tetragonal TaNb4Ir5 (space group P4/mmm, tetragonal) by r2SCAN → distance to the convex hull 13 meV per atom, cohesive energy Ec 7.53 eV/atom, DOS(EF) 0.75 per eV per atom, unenhanced Sommerfeld coefficient γ 17.6 mJ/(mol K²), calculated density 15.86 g/cm³, formation energy with SOC -0.599 eV/atom
tetragonal Cr4Mn3 (space group I4/mmm, tetragonal) by r2SCAN → distance to the convex hull 25 meV per atom, cohesive energy Ec 3.35 eV/atom, DOS(EF) 0.40 per eV per atom, unenhanced Sommerfeld coefficient γ 6.65 mJ/(mol K²), calculated density 6.30 g/cm³
tetragonal TiMoN (space group P4/nmm, tetragonal) by r2SCAN → distance to the convex hull 116 meV per atom, cohesive energy Ec 6.21 eV/atom, DOS(EF) 0.52 per eV per atom, unenhanced Sommerfeld coefficient γ 3.72 mJ/(mol K²), calculated density 7.41 g/cm³
hexagonal Zr2Ni3Ga (space group P63/mmc, hexagonal) by r2SCAN → distance to the convex hull 54 meV per atom, cohesive energy Ec 5.21 eV/atom, DOS(EF) 0.72 per eV per atom, unenhanced Sommerfeld coefficient γ 10.26 mJ/(mol K²), calculated density 8.23 g/cm³
cubic CaLaPdAg (space group F-43m, cubic) by r2SCAN → distance to the convex hull 66 meV per atom, cohesive energy Ec 3.75 eV/atom, DOS(EF) 0.65 per eV per atom, unenhanced Sommerfeld coefficient γ 6.12 mJ/(mol K²), calculated density 6.61 g/cm³
tetragonal AgIn3As2Se2 (space group P-4m2, tetragonal) by PET-OMAD-S (machine-learned potential) → minimum optical phonon frequency ω_min at the Γ point (imaginary modes negative) 37.12 cm^-1, linear CTE α_avg (300 K) 3.207 ppm/°C, overall Grueneisen parameter (T = 300 K) 0.352, heat capacity Cp at 300 K 191.68 J/(mol K), S at 298.15 K 333.12 J/(mol K)
tetragonal FeNiPdPt (space group I-4m2, tetragonal) by r2SCAN → distance to the convex hull 37 meV per atom, cohesive energy Ec 4.97 eV/atom, DOS(EF) 0.93 per eV per atom, unenhanced Sommerfeld coefficient γ 8.76 mJ/(mol K²), calculated density 12.89 g/cm³, formation energy with SOC -0.193 eV/atom
hexagonal Ru2P (space group P-62m, hexagonal) by r2SCAN → distance to the convex hull 65 meV per atom, cohesive energy Ec 5.73 eV/atom, DOS(EF) 0.75 per eV per atom, unenhanced Sommerfeld coefficient γ 5.28 mJ/(mol K²), calculated density 9.80 g/cm³; vs experimental value: Ru2P (Pnma): density = 9.855 g/cm³ (x-ray)
monoclinic CoAuSe4 (space group P2/m, monoclinic) by r2SCAN → distance to the convex hull 0.0 meV per atom, cohesive energy Ec 3.27 eV/atom, DOS(EF) 0.06 per eV per atom, unenhanced Sommerfeld coefficient γ 0.84 mJ/(mol K²), calculated density 7.56 g/cm³, formation energy with SOC -0.226 eV/atom
tetragonal CsKPo4 (space group P4/mmm, tetragonal) by r²SCAN+rVV10 → distance to the convex hull 42 meV per atom, cohesive energy Ec 2.54 eV/atom, DOS(EF) 0.32 per eV per atom, unenhanced Sommerfeld coefficient γ 4.50 mJ/(mol K²), calculated density 6.32 g/cm³, formation energy with SOC -0.589 eV/atom
monoclinic Ti2TaGeSi5 (space group C2, monoclinic) by PBEsol+DMFT → γ 6.894 mJ/(mol K²)
orthorhombic YMg2Ir (space group Cmcm, orthorhombic) by r2SCAN → distance to the convex hull 25 meV per atom, cohesive energy Ec 4.18 eV/atom, DOS(EF) 0.56 per eV per atom, unenhanced Sommerfeld coefficient γ 5.28 mJ/(mol K²), calculated density 6.40 g/cm³, formation energy with SOC -0.497 eV/atom